Computed values

Co12Ge4C in P4/mmm by DFT-r2SCAN => hull distance 132 meV/atom, atomization energy per atom 4.61 eV atom⁻¹, density of states at the Fermi level 0.60 per eV per atom, Sommerfeld constant without mass enhancement 24.0 mJ/(mol K²), crystal density 8.84 g/cm³
Tl2Cu2GeTe4 in Fmm2 by r²SCAN+rVV10 => hull distance 21 meV/atom, atomization energy per atom 3.18 eV atom⁻¹, density of states at the Fermi level 0.018 per eV per atom, Sommerfeld constant without mass enhancement 0.36 mJ/(mol K²), crystal density 7.58 g/cm³, heat of formation with spin-orbit effects included -0.149 eV atom⁻¹